{"formula": "Pd5B2 on 6H-SiC(000-1)", "xc": "r²SCAN with HSE06 band edges", "remark": "this method failed its lab check", "electron barrier [eV]": 1.07, "hole barrier [eV]": 1.84}
{"formula": "interface between Yb and ZnSe(110)", "xc": "r²SCAN with HSE06 band edges", "remark": "this method failed a lab check: a barrier's change between two contacts on one III–V crystal; this method failed a lab check: a barrier's change between two nitrides or other such compounds on Si or Ge", "electron barrier [eV]": 0.30, "hole barrier [eV]": 1.99}
{"formula": "interface between Sc3Si5 and Ge(111)", "xc": "r²SCAN with HSE06 band edges", "electron barrier [eV]": 0.25, "hole barrier [eV]": 0.40}
{"formula": "Pt3Sn(111) on monoclinic tungsten trioxide-type WO3(001)", "xc": "r²SCAN+rVV10 with HSE06 band edges", "electron barrier [eV]": 0.35}
{"formula": "interface between TaSi2 and Si(100), with Y segregation", "xc": "r²SCAN with HSE06 band edges", "remark": "this method failed its lab check", "electron barrier [eV]": 0.47, "hole barrier [eV]": 0.65}
{"formula": "Cmcm TiSi2(021) on R-3c LaAlO3(11-20)", "xc": "r²SCAN+rVV10 with HSE06 band edges", "remark": "this method failed a lab check: a barrier's change between two metals on one substrate", "electron barrier [eV]": 1.13, "hole barrier [eV]": 4.11}
{"formula": "Fd-3m TiW(100) [bcc (100)] on P21212 As2SO6(001)", "xc": "r²SCAN+rVV10 with HSE06 band edges", "remark": "this method failed a lab check: a barrier's change between two metals on one substrate", "electron barrier [eV]": 4.10, "hole barrier [eV]": 1.61}
{"formula": "Fm-3m Al(110)/Pnma Ca2Sn(001) Schottky contact, lattice match 3", "xc": "r²SCAN+rVV10 with HSE06 band edges", "remark": "this method failed a lab check: a barrier's change between two metals on one substrate", "electron barrier [eV]": 0.363, "hole barrier [eV]": 0.0163}
{"formula": "Fm-3m YP(100)/P4mm PbTiO3(100) Schottky contact", "xc": "r²SCAN+rVV10 with HSE06 band edges", "remark": "this method failed a lab check: a barrier's change between two metals on one substrate", "electron barrier [eV]": 0.396, "hole barrier [eV]": 2.46}
{"formula": "Cmcm Y3Ge4(001)/Pna2_1 ZnGeN2(010) Schottky contact", "xc": "r²SCAN+rVV10 with HSE06 band edges", "remark": "this method failed a lab check: a barrier's change between two metals on one substrate", "electron barrier [eV]": 1.26, "hole barrier [eV]": 2.01}
{"formula": "Im-3m W(100)/R3m GeTe(11-20) Schottky contact", "xc": "r²SCAN+rVV10 with HSE06 band edges", "remark": "this method failed a lab check: a barrier's change between two metals on one substrate", "electron barrier [eV]": 0.57}
{"formula": "InP–a-Al0.9Ta0.1O1.6 interface", "xc": "r²SCAN with hybrid band edges", "remark": "a learned potential made the glass; this method failed its lab check", "electron barrier [eV]": 2.819, "hole barrier [eV]": 3.008}
{"formula": "interface between Cd and GaP(110)", "xc": "r²SCAN with HSE06 band edges", "remark": "this method failed a lab check: a barrier's change between two contacts on one III–V crystal; this method failed a lab check: a barrier's change between two nitrides or other such compounds on Si or Ge", "electron barrier [eV]": 1.56, "hole barrier [eV]": 0.674}
{"formula": "interface between NbS and β-Ga2O3(100)", "xc": "r²SCAN with HSE06 band edges", "remark": "this method failed its lab check", "electron barrier [eV]": 1.05, "hole barrier [eV]": 3.13}
{"formula": "Fm-3m Pt(110) on R-3m TlErS2(0001)", "xc": "r²SCAN+rVV10 with HSE06 band edges", "remark": "this method failed a lab check: a barrier's change between two metals on one substrate; 4f levels left out", "electron barrier [eV]": 1.66, "hole barrier [eV]": 0.153}
{"formula": "interface between ZrSi2 and CdTe(001)", "xc": "r²SCAN with HSE06 band edges", "remark": "this method failed a lab check: a barrier's change between two contacts on one III–V crystal; this method failed a lab check: a barrier's change between two nitrides or other such compounds on Si or Ge", "electron barrier [eV]": 0.507, "hole barrier [eV]": 0.736}